{"compound": "SiNF", "space_group": "Pca21", "method": "r2SCAN+D4", "E_f [eV/atom]": -2.22}